Calculated properties

Q: What does DFT-r2SCAN give for Sr4CaGaSi2 in I4/mcm?
A: The cell volume (Z = 4) is 1042 Å³.

Task: estimate the DFT (LDA) result for B2 RuTi in Pm-3m.
Answer: cell volume 27.56 Å³, number of atoms in the cell 2 and volume per atom 13.78 Å³